DFT results

compound & symmetry & method & unit cell volume (hexagonal axes, 12 atoms) [Å³] \\
\hline
Sc$_2$PO & R-3m, #166 & HSE06 & 174.6 \\